Within r2SCAN+rVV10, Pn-3m SiC2N4(100), distorted by relaxation, on I4/mmm WSi2(001) (remark: this method missed its lab check) is found to have an electronic permittivity of the film's bulk crystal along the normal of 2.49.